Simulation summary

We ran r²SCAN+SOC on β-Ag2Se (remark: The undoped crystal's own electrons and holes change the coefficient by 10 μV/K or more up to 10²⁰ per cm³ at 300 K, up to 10²⁰ at 600 K and up to 10²¹ at 900 K, and the second set's often at heavier doping and lower temperature too. Those values, of which some even have their sign reversed, hang on the overlap, and on giving electrons and holes the same relaxation time. r2SCAN can close a real gap. HSE06 gives these bands no gap) and found that its a-axis Seebeck coefficient α_a (undoped, T = 300 K) is 52 uV/K, its a-axis Seebeck coefficient α_a (undoped, T = 600 K) is 25 uV/K, its a-axis Seebeck coefficient α_a (undoped, T = 900 K) is 1 uV/K, its intrinsic b-axis thermopower at 300 K is -67 uV/K, its intrinsic b-axis thermopower at 600 K is -52 uV/K and its intrinsic b-axis thermopower at 900 K is -40 uV/K.
When a H interstitial (H_i) in Sr3B6O11F2 (space group P21, monoclinic) is calculated with DFT-HSE06, the transition level ε(+1/-1) measured from the VBM is 3.86 eV and the transition level ε(+1/-1) measured down from the CBM is 3.38 eV.
When SiGe3 (space group R3m) (-1.5% biaxial strain in the (0001) plane) is calculated with DFT-PBEsol, the strain energy is 5.798 meV atom⁻¹ and the mean in-plane stress (negative in compression) is -2.888 GPa.
When lithium molybdenum sulfide (Li2Mo3S4) (space group P1, triclinic) is calculated with DFT-r2SCAN, the hole mass along an axis tilted 3° from [111] is 1.8 m₀, the hole mass along an axis tilted 20° from [01−1] is 2.8 m₀ and the hole mass along an axis tilted 9° from [1−10] is 4.3 m₀.
When lithium copper bromide (Li2CuBr4) (space group C2/m, monoclinic) is calculated with DFT-HSE06, the size of the largest magnetic moment inside any copper atomic sphere is 0.58 Bohr magnetons.
We ran DFT-PBEsol on platinum copper antimonide (Pt6CuSb) (space group Fm-3m, cubic) and found that its Voigt–Reuss–Hill shear modulus is 63.76 GPa, its Young's modulus E in the Hill approximation is 175.7 GPa, its elastic tensor component C11 is 302.2 GPa, its elastic tensor component C12 is 207.5 GPa, its elastic tensor component C44 is 77.79 GPa and its Poisson's ratio (Voigt–Reuss–Hill average) is 0.378.
We ran r²SCAN with HSE06 band edges on N on O's site in Ca3Al2Si3O12 (space group Ia-3d) and found that its no-phonon line energy for electron trapping by the defect in charge state 0 is 3.82 eV, its E_rel (e⁻ capture at q = 0) is 1.28 eV, its average phonon energy ⟨ħω⟩ for electron trapping at a defect of charge 0 is 82 meV, its lower limit on the Huang–Rhys factor for electron capture by a center of charge 0 is 15.6, its configuration-coordinate crossing-point barrier for electron capture by the 0 charge state is 1.26 eV and its PL peak position for radiative electron capture by the 0 charge state is 2.54 eV.
When cubic CsF(100) on cubic ZnTe(110), coincidence cell 2 is calculated with r²SCAN+rVV10, the ideal work of separation (W_sep) is 0.134 J m-2, the closest atomic contact across the interface is 3.87 Å and the dipole-induced potential shift at the interface is -0.0489 eV.
We ran Eliashberg theory (on r²SCAN's linear response, with PBEsol's spin-orbit correction) on Sc3Sb2Se (space group Immm, orthorhombic) and found that its γ (r2SCAN, with SOC correction if any) is 6.28 mJ/(mol K²), its T_c (anisotropic Eliashberg, r2SCAN, any SOC correction included) is 0.0 K, its electron-phonon coupling constant λ is 0.23, its T_c from the isotropic Eliashberg equations using r2SCAN with any SOC correction applied is 0.0 K, its electron–phonon coupling constant times mean square phonon energy (r2SCAN, including any spin–orbit correction) is 99 meV² and its Allen–Dynes logarithmic average frequency is 18.2 meV.
We ran DFT-PBEsol on Ga7P3As3Sb (space group R3m) and found that its lowest zone-centre optic mode frequency (negative when imaginary) is 33.23 cm-1, its Tr(κ_L)/3 at 300 K is 18.47 W/mK, its basal-plane (⊥ c) lattice thermal conductivity at T = 300 K is 21.67 W/mK, its c-axis phonon thermal conductivity κ_ph at T = 300 K is 12.06 W/mK and its Tr(κ_L)/3 at 300 K with zero isotopic mass variance is 18.89 W/mK.
We ran DFT-r2SCAN on the V-W-Mo compound VW2Mo5 (space group I4/mmm, tetragonal) and found that its partial DOS of V 3d states at E_F per eV and V atom is 0.52, its partial DOS of W 5d states at E_F per eV and W atom is 0.28 and its partial DOS of Mo 4d states at E_F per eV and Mo atom is 0.42.
We ran DFT-r2SCAN on Y2NBr2Cl (space group C2/m, monoclinic) and found that its r2SCAN band gap before spin-orbit correction is 2.24 eV.
When barium tin oxide (BaSnO2) (space group P21/c, monoclinic) is calculated with DFT-r2SCAN, the elastic modulus c11 is 86.8 GPa, the elastic modulus c12 is 31.2 GPa, the elastic modulus c13 is 45.3 GPa, the elastic modulus c22 is 76.1 GPa, the elastic modulus c23 is 39.2 GPa and the elastic modulus c33 is 83.6 GPa.
We ran r²SCAN+U+rVV10 on CsTi(C2O4)2·5H2O (space group P21/m) and found that its elastic modulus c11 is 27.8 GPa, its elastic modulus c12 is 16.8 GPa, its elastic modulus c13 is 22.4 GPa, its elastic modulus c22 is 110 GPa, its elastic modulus c23 is 28.9 GPa and its elastic modulus c33 is 71.2 GPa.
We ran r²SCAN+rVV10 on AgAl3As2Te2 (space group P-4m2, tetragonal) and found that its ΔH_f is -0.47 eV atom⁻¹.
When La2Pt2GeAs (space group P-6m2, hexagonal) is calculated with DFT-r2SCAN, the nearest-neighbour bond length d(Pt–As) is 2.51 Å, the nearest-neighbour bond length d(Pt–Ge) is 2.51 Å and the nearest-neighbour bond length d(La–Pt) is 3.26 Å.
We ran r²SCAN+U on magnesium nickel oxide (Mg5Ni3O8) (space group R-3m, rhombohedral) (at 600 K) and found that its lattice thermal conductivity (κ_l) along [100] is 11 W/mK, its LTC along the b-axis is 11 W/mK and its lattice thermal conductivity along the c axis is 10 W/mK.
We ran r²SCAN+rVV10 with HSE06 band edges on rhombohedral Sb2Te3(0001) on monoclinic Cu2SiS3(010) and found that its valence band offset of Sb2Te3 with respect to Cu2SiS3 is 0.506 eV and its conduction band offset of Sb2Te3 with respect to Cu2SiS3 is -1.79 eV.
We ran r²SCANh on gallium titanium tantalum oxide (GaTiTaO6) (space group P-421m, tetragonal) and found that its computed smallest direct band-gap energy E_g,dir is 3.89 eV, its computed band gap in the presence of spin-orbit coupling is 3.89 eV, its density is 6.81 g/cm3 and its E_compound − E_competing phases is 41 meV atom⁻¹.
When the Sr-Ga-Al compound Sr4Ga3Al (space group Pmm2, orthorhombic) is calculated with DFT-r2SCAN, the nearest-neighbour Ga–Ga distance is 2.59 Å, the nearest-neighbour bond length d(Ga–Al) is 2.60 Å, the nearest-neighbour bond length d(Sr–Ga) is 3.35 Å and the nearest-neighbour bond length d(Sr–Al) is 3.38 Å.
When an ultrathin sheet of BSe (two layers, parallel, Se over B) is calculated with HSE06+D3, the computed direct band gap is 4.007 eV and the binding energy per unit area between the two layers is 0.215 J m-2.
When calcium vanadium oxide (Ca10V6O25) (space group P-6, hexagonal) is calculated with DFT-r2SCAN, the cell volume per atom is 14.3 Å³/atom.
We ran DFT-PBEsol on lanthanum palladium silicide (LaPdSi) (space group P-6m2, hexagonal) and found that its bulk modulus is 98 GPa.
When NiAs-type MgTe is calculated with DFT-r2SCAN (remark: doubtful: two programs disagree under PBEsol), the birefringence (n_e − n_o) is 0.012.